DFT results

Ga2 Mg1 Se4 (P-42m, tetragonal)
functional: r2SCAN + SOC
valence spin splitting: 0.00 meV
valence spin splitting coefficient α: 0.07 eV Å
conduction spin splitting: 0.00 meV
conduction spin splitting coefficient α: 0.09 eV Å

Cu2 Mg1 O8 P2 (P1, triclinic)
functional: DFT-HSE06
remark: without scattering by spins
lattice thermal conductivity along a at 300 K by the Boltzmann equation in HSE06: 7.80 W/(m K)
lattice thermal conductivity along b at 300 K by the Boltzmann equation in HSE06: 5.49 W/(m K)
lattice thermal conductivity along c at 300 K by the Boltzmann equation in HSE06: 6.45 W/(m K)
mean lattice thermal conductivity with one isotope of each element at 300 K by the Boltzmann equation in HSE06: 6.59 W/(m K)
lattice thermal conductivity in its best direction at 300 K by the Boltzmann equation in HSE06: 8.48 W/(m K)

Au1 Mg1 Pd1 Pt1 (Pmmm, orthorhombic)
functional: DFT-r2SCAN
states at the Fermi level: 0.51 per eV per atom

LaPd4Al (Cmmm), neutral La vacancy, 36-atom cell, from the pure elements
functional: DFT-r2SCAN
defect formation energy: 4.76 eV

Ba1 H9 Re1 (P6_3/mmc, hexagonal), conduction-band electrons
functional: r2SCAN + SOC
Seebeck coefficient at 900 K (doping 1e+18 per cm³): -709 μV/K
Seebeck coefficient at 900 K (doping 1e+19 per cm³): -511 μV/K
Seebeck coefficient at 900 K (doping 1e+20 per cm³): -317 μV/K
Seebeck coefficient at 900 K (doping 1e+21 per cm³): -147 μV/K

Hf1 Nb1 S8 Sn2 (Pm, monoclinic), ultrathin sheet, 1 layer
functional: MS-PBEl
remark: doubtful: it includes the strain energy of another functional's geometry
energy of formation: -0.77 eV per atom

Be1 Te1 (F-43m, cubic), Mg dopant on a Be site (Mg_{Be}), in the growth that favours it most
functional: r2SCAN with HSE06 band edges
formation energy with Fermi level at valence band top (charge 0): 0.73 eV

LaPt2B (P6222)
functional: PBEsol + SOC
plasma energy: 2.5 eV
root mean square Fermi speed: 0.37 ×10⁶ m/s
states of both spins at Fermi level: 0.31 per eV per atom
electron phonon coupling lambda: 0.34
transport electron phonon coupling: 0.34
phonon energy below which half of the transport coupling lies: 10 meV

Ba2 Ga2 O5 (Ima2, orthorhombic), on the lattice of Ba2In2O5
functional: DFT-PBEsol
median energy of the optical transitions: 5.944 eV

Co3 Mg2 O8 (P6_3mc, hexagonal), at 300 K
functional: r2SCAN+U
median free path (heat carriers): 76 nm
median speed (heat carriers): 4.2 km/s
median lifetime (heat carriers): 15 ps

Cs2 Mn1 Se4 Si1 (Fddd, orthorhombic)
functional: DFT-HSE06
calculated band gap: 3.19 eV

S1 Y8 Zn2 (C2/m, monoclinic)
functional: DFT-r2SCAN
Curie Weiss temperature: 158 K

Ag2 Au8 Zn3 (Cmmm, orthorhombic)
functional: DFT-r2SCAN
states at the Fermi level per eV per atom of its element (Ag 4d): 0.040
states at the Fermi level per eV per atom of its element (Au 5d): 0.068
states at the Fermi level per eV per atom of its element (Zn 3d): 0.005

Sc5HfIn6 (Immm)
functional: DFT-r2SCAN
remark: metallic, and in good metals electrons carry most of the heat
bulk over shear modulus: 1.62
longitudinal sound speed: 4.53 km/s
transverse sound speed: 2.63 km/s
mean sound speed: 2.92 km/s
Debye temperature: 310 K
minimum lattice thermal conductivity: 0.69 W/(m K)

In1 Nb3 O24 P6 (R3, rhombohedral)
functional: DFT-r2SCAN
elastic constant (C15): 0.5 GPa

Ba12 Ga1 S20 Si3 (Pm, monoclinic)
functional: r2SCAN+rVV10
hole mass (at 17° from the normal to the ab plane): 3.8 m_e
hole mass (at 17° from a): 8.9 m_e
hole mass (along b): 11 m_e

CuCrTaO6 (P42nm)
functional: r2SCAN+U
mean Bader basin volume (Cu): 7.9 Å³
mean Bader basin volume (Cr): 6.7 Å³
mean Bader basin volume (Ta): 8.9 Å³
mean Bader basin volume (O): 11.6 Å³

Co2 Mn3 (R-3m, rhombohedral)
functional: DFT-r2SCAN
bulk modulus: 123 GPa

ordered Ba0.5Ca0.5Al2O4 (Imm2, orthorhombic), at 300 K
functional: DFT-r2SCAN
frequency below which heat is carried (50%): 70 cm-1
frequency below which heat is carried (90%): 391 cm-1

Be1 Ge1 N2 (Pna2_1, orthorhombic), native Ge interstitial (Ge_{i})
functional: r2SCAN with HSE06 band edges
remark: further charges may be stable
transition level above valence band (0/-1): 3.59 eV
transition level below conduction band (0/-1): 1.44 eV

C1 P1 Ti1 V1 (P6_3mc, hexagonal)
functional: DFT-r2SCAN
interband ε2 (3 eV): 15
interband ε2 (5 eV): 12

Eu1 Pd1 Tl2 (Cmcm, orthorhombic)
functional: DFT-PBEsol
resistivity at 300 K: 26.0 μΩ cm

Au2 Ga1 (Cmc2_1, orthorhombic)
functional: DFT-r2SCAN
interband ε2 (3 eV): 8.7
interband ε2 (5 eV): 4.7

BaPd2Ag10 (Fmmm)
functional: DFT-r2SCAN
reflectance (450 nm): 52 %
reflectance (550 nm): 62 %
reflectance (633 nm): 70 %
reflectance (650 nm): 71 %